DFT results

1. C2/m NbSb2(001) on F-43m SiC(111)B, fit 2: r²SCAN+rVV10 (remark: this method failed a lab check: work of separation) work of separation 3.33 J/m^2
2. MnFeCo2 in Fm-3m, (210) surface: DFT-r2SCAN surface energy σ 2.68 J/m^2